First-principles data

Ga3AlPAs3 (#25) / DFT (PBEsol) / cell volume V 176.7 Å³ / number of atoms in the cell 8
Hf4Nb2C3S3 (C2/c) / DFT (r2SCAN) / cell volume V 696.0 Å³ / number of formula units Z 4
Np2O2BrCl (#99) / DFT (r2SCAN) / cell volume V 117.5 Å³ / number of formula units Z 1
LiSrH2F (P4/mmm) / DFT (r2SCAN) / cell volume V 54.95 Å³ / number of atoms in the cell 5
AgPO3 (#227) / DFT (PBE) / cell volume V 801.8 Å³ / number of formula units Z 16
Sc5Co4Cu (P4/mmm) / SG4 / cell volume V (10 atoms) 150.4 Å³
WMoSe2Te2 (#156) / rev-vdW-DF2 / cell volume V 137.5 Å³ / number of formula units Z 1
chalcopyrite CdGeAs2 / DFT (r2SCAN) / cell volume V (16 atoms) 404.9 Å³
ZrTaVSi6 (#3) / PET-OMAD-S (machine-learned potential) / cell volume V (9 atoms) 129.0 Å³ / volume per atom 14.34 Å³
La23Mg4Ni7 (#186) / DFT (r2SCAN) / cell volume V 2032 Å³ / number of atoms in the cell 68
GeSi6C7 (R3m) / DFT (PBEsol) / cell volume V (hexagonal axes) 443.8 Å³ / number of formula units Z 3
ScCo2B2C (#139) / DFT (r2SCAN) / cell volume V (12 atoms) 119.4 Å³
Rh2Pt (#62) / DFT (r2SCAN) / cell volume V 170.8 Å³ / number of formula units Z 4
Y3Ni3Zn2N2 (#166) / DFT (PBEsol) / cell volume V (hexagonal axes) 917.0 Å³ / number of atoms in the cell 60 / volume per atom 15.28 Å³
Cu2SnTaTe5 (#3) / r2SCAN+rVV10 / cell volume V (Z = 8) 2066 Å³ / volume per atom 28.69 Å³
CeNiPb (#216) / DFT (PBEsol) / cell volume V (12 atoms) 270.0 Å³
AlGaN2 (#166) / optB86b-vdW / cell volume V (hexagonal axes) 107.4 Å³ / number of atoms in the cell 12 / volume per atom 8.950 Å³
GdCuSi (P63/mmc) / DFT (PBEsol) / cell volume V 110.6 Å³ / number of formula units Z 2 / volume per atom 18.43 Å³
Au7Ga5 (#2) / DFT (r2SCAN) / cell volume V 212.0 Å³ / number of formula units Z 1
MoRuFe2 (#123) / revTPSS (remark: not the ground state; doubtful) / cell volume V (4 atoms) 49.63 Å³ / volume per atom 12.41 Å³
HgSnTeO6 (#102) / r2SCAN+rVV10 / cell volume V (18 atoms) 227.3 Å³
Pd2Ag13 (P-1) / DFT (r2SCAN) / cell volume V 253.5 Å³ / number of formula units Z 1 / volume per atom 16.90 Å³
Ta4Si3Ge (#12) / DFT (r2SCAN) / cell volume V 256.6 Å³ / number of atoms in the cell 16
CdZnSe2 (#156) / PBE+D3(BJ)+U / cell volume V (4 atoms) 101.4 Å³ / volume per atom 25.36 Å³